Co8Ni3Cu3 in P4/mmm, double counting: fixed, kelvin: 300 / PBEsol+DMFT at 300 K with a fixed double counting / magnetic-ion PDOS normalized to the total DOS at the poorer DMFT gap edge (0 when the gap is absent or determined by a wide band) 0.0 %